compound; space group; system; functional; remark; result
monoclinic Ba6SeS3Br2; C2/m, #12; -; r2SCAN+rVV10; -; "field gradient Vzz (Se) -1.47 ×10²¹ V/m²; field gradient's asymmetry (Se) 0.06; field gradient Vzz (Br) 0.45 ×10²¹ V/m²; field gradient's asymmetry (Br) 0.08; quadrupole coupling size (Br) 3.37 MHz; highest NQR line (Br) 1.69 MHz"
1L-YOI/1L-BiOBr; -; -; r2SCAN+rVV10; -; "binding energy 10.6 meV/Å²; spacing 3.70 Å; interface dipole 0.00174 eV"
monoclinic LaZrTaN3; P21/m, #11; phosphorus atom occupying a nitrogen lattice site (4-fold site), site fraction 1/12; r2SCAN+SOC; doubtful: it includes the strain energy of another functional's geometry; substitution energy 2.43 eV
MgMnTeO6; P312; -; r2SCAN; not the ground state; formation energy -1.87 eV/atom
tetragonal HfCd; P4/nmm, #129; -; r2SCAN; -; "shear modulus 39.1 GPa; Young's modulus 102 GPa; Poisson ratio 0.31; density 11.3 g/cm³; hydrostatic bulk modulus 87.3 GPa; universal anisotropy index 2.2"
triclinic Li6P2Te3Se5; P1, #1; -; r2SCAN; -; "hole mass (harmonic mean over directions) 0.952 m_e; shear modulus (Hill average) 9.40 GPa; Young's modulus (Hill average) 25.02 GPa; highest zone-centre vibration of the computed cell 431.7 cm⁻¹; energy of mixing from Li3PSe4 and Li3PTe4 in the Pmn21 structure 3.772 meV/atom; Poisson's ratio (Hill average) 0.331"
ScTaO4 (110)/K2SO4 (010) heterointerface; -; -; r2SCAN+rVV10 with HSE06 band edges; -; "valence offset (film less substrate) 0.214 eV; conduction offset (film less substrate) -1.58 eV"
monoclinic CuSnF5; C2/c, #15; -; r2SCAN; -; "mean Bader charge (Cu) 0.96 e; mean Bader charge (Sn) 2.77 e; mean Bader charge (F) -0.75 e"